Simulation summary

When SrTi3O6 in P4/mmm is calculated with MACE-MPA-0 (machine-learned potential), the unit-cell volume is 119.2 Å³ and the number of atoms in the cell is 10.

We ran DFT (r2SCAN) on Ge7Si9 in P3m1 and found that its unit cell volume (16 atoms) is 339.1 Å³.

We ran DFT-PBEsol on praseodymium hexaboride (PrB6) in Pm-3m and found that its cell volume V (7 atoms) is 69.93 Å³.

When ZrRuTe in F-43m is calculated with SCAN+rVV10, the unit-cell volume is 244.0 Å³ and the number of atoms in the cell is 12.

We ran DFT (LDA) on α-PbO2 in Pbcn (remark: doubtful: it relaxed to a cell whose proportions differ from the given one's by over 8%) and found that its cell volume V (Z = 4) is 156.3 Å³ and its volume per atom is 13.03 Å³.

We ran optB86b-vdW on tetragonal zinc difluoride and found that its volume of the unit cell is 70.86 Å³ and its number of formula units Z is 2.

We ran DFT (r2SCAN) on FeNi3Be4 in P4/mmm and found that its volume of the unit cell (8 atoms) is 71.04 Å³.

We ran DFT-PBE on WVO4 in Cmmm and found that its unit cell volume is 130.3 Å³, its number of formula units Z is 2 and its volume per atom is 10.86 Å³.